{"formula": "Al₂AsSb", "sg": "R3m, no. 160", "xc": "revPBE+D3(BJ)", "unit cell volume (hexagonal axes) [Å³]": 303.0, "number of formula units Z": 3, "volume per atom [Å³]": 25.25}